First-principles data

r²SCAN+rVV10 predicts that Ag1 Cr1 S4 Tl2 [C2/c, No. 15] has a mean Tl Bader volume of 28.6 Å^3, a mean Ag Bader volume of 20.5 Å^3, a mean Cr Bader volume of 9.6 Å^3 and a mean S Bader volume of 27.2 Å^3.
r²SCAN+rVV10 predicts that PbBiBS4 [P21] has a mean Pb Bader volume of 25.2 Å^3, a mean Bi Bader volume of 24.2 Å^3, a mean B Bader volume of 3.9 Å^3 and a mean S Bader volume of 27.5 Å^3.
r2SCAN gives Ba1 In1 O6 Sb1 Sr1 [F4̄3m, No. 216] a mean Ba Bader volume of 21.5 Å^3, a mean Sr Bader volume of 17.3 Å^3, a mean In Bader volume of 10.7 Å^3, a mean Sb Bader volume of 8.5 Å^3 and a mean O Bader volume of 13.5 Å^3.
r2SCAN gives Ge4 Mn1 Ni1 Y2 [Amm2, No. 38] a mean Y Bader volume of 16.2 Å^3, a mean Mn Bader volume of 14.4 Å^3, a mean Ni Bader volume of 14.5 Å^3 and a mean Ge Bader volume of 21.8 Å^3.